Crystal  Symmetry  System  Theory  Remark  Result
C2/m SrBi2O4(100) on Fm-3m ZrO2(110)  -  -  r2SCAN+rVV10  -  work of separation 0.91 J/m²; shortest distance across 2.21 Å; interface dipole -0.95 eV
CsSr2Cl5  Immm  -  r2SCAN+rVV10  -  elastic constant (C11) 39.5 GPa; elastic constant (C12) 17.2 GPa; elastic constant (C13) 13.3 GPa; elastic constant (C22) 57.1 GPa; elastic constant (C23) 16.4 GPa; elastic constant (C33) 48.3 GPa
amorphous Al2O3  -  interstitial Zn  HSE06  this method failed its lab check; a learned potential made the glass  standard deviation over sites of the transition level above valence band (+2/+1) 0.58 eV; standard deviation over sites of the transition level above valence band (+1/0) 0.26 eV; standard deviation over sites of the transition level above valence band (+2/0) 0.36 eV
Sm5NiBi2  I4/mcm  -  r2SCAN  -  volume 29.2 Å³/atom
H4MgNi4Pr  #31  -  r2SCAN  4f moments left out  log moment slope with log volume 2.37; hydrostatic bulk modulus 117 GPa
barium aluminum niobate  #225  Tm on the Ba site (Tm_Ba), defect formation energy minimized over growth conditions  r2SCAN with HSE06 band edges  further charges may be stable  formation energy with Fermi level in mid gap 1.36 eV
K2ZnSb(SH)S3  P-1  -  r2SCAN  -  electrons per atom (filled shells, K 3p) 6.0; band centre from the valence band top (filled shells, K 3p) -12.98 eV; electrons per atom (filled shells, Zn 3d) 10; band centre from the valence band top (filled shells, Zn 3d) -5.71 eV; electrons per atom (filled shells, Sb 5s) 1.7; band centre from the valence band top (filled shells, Sb 5s) -8.07 eV
Na2Sb2Se6Ti  #12  -  r2SCAN+rVV10  -  hole mass (along b) 0.097 m_e; hole mass (at 3° from a) 0.22 m_e; hole mass (at 3° from the normal to the ab plane) 2.1 m_e
ErBiW2O9  Pnma  -  vdW-DF3-opt2  4f levels left out  calculated band gap 2.70 eV
BaPdSn2Zn  #129  -  r2SCAN  -  quadrupole coupling size (Pd) 48.5 MHz; highest NQR line (Pd) 14.6 MHz; field gradient Vzz (Zn) -2.75 ×10²¹ V/m²; field gradient's asymmetry (Zn) 0.00; quadrupole coupling size (Zn) 8.11 MHz; highest NQR line (Zn) 2.43 MHz
SeTeZn2  #115  -  r2SCAN+rVV10  -  rms displacement along one axis at 298 K (Zn) 0.119 Å; rms displacement along one axis at 298 K (Te) 0.102 Å; rms displacement along one axis at 298 K (Se) 0.102 Å
Bi2CoO7S  #57  (100) surface, a half-occupied layer of O termination above S, a half-occupied layer of O and 2 O, from the bulk band edges  r2SCAN+U+rVV10  -  surface ionization energy 7.50 eV
CsSCN  Pnma  -  LDA  -  elastic constant C33 40.6 GPa; elastic constant C44 2.4 GPa; elastic constant C66 3.8 GPa
barium thiosilicate  #11  Ga on the Si site (Ga_Si), 1/4 substitution  HSE06  doubtful: it includes the strain energy of another functional's geometry  substitution energy 2.12 eV
zinc germanium nitride  #122  evaluated at temperature T = 300 K  r2SCAN  -  lattice thermal conductivity 64 W/(m K); isotopically pure lattice thermal conductivity 70 W/(m K); lattice thermal conductivity in 100 nm grains 19 W/(m K); lattice thermal diffusivity 25 mm²/s; isochoric heat capacity 2.59 MJ/(m³ K); heat capacity weighted anharmonic linewidth percent of frequency 0.65
Cs3Eu2I2Br5  I4/mmm  -  HSE06  -  calculated least direct gap 3.17 eV; calculated band gap with spin-orbit coupling 2.86 eV
O5Sr2Ti2  #65  -  r2SCAN+U  -  volume 13.2 Å³/atom
lithium orthogermanate  #63  electrons as charge carriers  HSE06 + SOC  -  Seebeck coefficient at 300 K (doping 1e+18 per cm³) -421 μV/K; Seebeck coefficient at 300 K (doping 1e+19 per cm³) -229 μV/K; Seebeck coefficient at 300 K (doping 1e+20 per cm³) -78 μV/K
Nb3O24P6Rh  #146  -  r2SCAN + SOC  The undoped crystal's own electrons and holes change the coefficient by 10 μV/K or more up to 10¹⁸ per cm³ at 900 K, and the second set's often at heavier doping and lower temperature too. Those values hang on the gap, and on giving electrons and holes the same relaxation time. r2SCAN usually makes a gap too narrow. HSE06 gives these bands a gap of 3.23 eV; The holes are so heavy that they may hop rather than move in bands, which the calculation assumes  undoped carriers of each sign (900 K) 2e+16 per cm³
Br6LiNaRe  #163  -  r2SCAN+rVV10  -  nearest neighbours (Re–Br) 2.52 Å; nearest neighbours (Li–Br) 2.68 Å; nearest neighbours (Na–Br) 2.93 Å
SSeSr2  #166  -  PBEsol on HSE06 bands + SOC  -  electron mobility at 300 K (mean over directions) 50.41 cm²/(V s); electron mobility at 300 K (in the basal plane) 50.47 cm²/(V s); electron mobility at 300 K (along c) 50.31 cm²/(V s)
CuS2Tm  #62  -  HSE06  -  electronic permittivity 6.32; refractive index 2.51; birefringence 0.127; reflectance below the gap 0.186; electronic polarisability 12.2 Å³ per formula unit
AsInOSr  #186  -  r2SCAN + SOC  -  undoped Seebeck coefficient (a, 900 K) -360 μV/K; undoped Seebeck coefficient (c, 900 K) -743 μV/K
O5PVZn  #15  -  r2SCAN+U and HSE06  -  strongest infrared line 596 cm-1; strongest infrared line's intensity 1251 km/mol; total infrared intensity 7003 km/mol; highest polar longitudinal frequency 1150 cm-1
S2Se2V5  #12  -  PBEsol  -  volume 14.4 Å³/atom
LaPdAg  Pmma  -  r2SCAN  -  electrons per atom (filled shells, Ag 4d) 9.8; band centre from the Fermi level (filled shells, Ag 4d) -4.97 eV
CH2P4  #1  -  rev-vdW-DF2  -  volume 18.3 Å³/atom
Ba2GaPd4Sn3  #115  -  r2SCAN  -  absorption of a small sphere in water (400 to 700 nm) 36 μm²/μm³; absorption of a small sphere in water (700 to 1350 nm) 4.9 μm²/μm³
C11H10CuN4O5  #2  -  r2SCAN+rVV10  -  energy above hull 182 meV/atom; cohesive energy 5.07 eV/atom; density 1.99 g/cm³
K2AgCl4  P4/mmm  -  r2SCAN+rVV10  -  net moment 0.00 μB/atom
BrCr3I6Se  #156  -  r2SCAN + SOC  -  orbital moments (spins along c, Cr) 0.041 μB; orbital moments (spins along a, Cr) 0.038 μB
InGaZnO4  P2/m  Si on Ga's site next to a vacancy of In, an ordered alloy  HSE06  Si_Ga–v_In can rearrange into a lower defect  binding energy (positive if they attract) (Si_Ga(+1) + v_In(-2) → Si_Ga–v_In(-1)) 0.80 eV; binding energy (positive if they attract) (Si_Ga(+1) + v_In(-3) → Si_Ga–v_In(-2)) 1.03 eV